Calculated properties

At the r2SCAN+rVV10 level, Bi₃Te (Pmmn, #59) shows an interband ε2 (3 eV) of 1.9 and an interband ε2 (5 eV) of 0.59.

According to r2SCAN, MnPt₅ (P6̄2m, #189) has a volume of 15 Å³ per atom.

According to r2SCAN+rVV10, VReS₄ (Pnma, #62) has a bulk modulus of 54 GPa.

According to r2SCAN, σ-phase V₂Co has a largest atomic moment of 0.88 μB, a magnetisation of 0.00 T, a size of the spin polarisation at Fermi level of 0.00 % and a lead of parallel spins over the best other order of -7 meV per magnetic atom.